At the SCAN+rVV10 level, MgPtGa (space group P-6m2) shows a mean atomic volume of 15.7 Å³/atom.
According to r²SCAN, MgRuSi2 (space group Cmcm) has a Re ε_r at 633 nm wavelength of 13 and an imaginary permittivity ε″ at 633 nm of 14.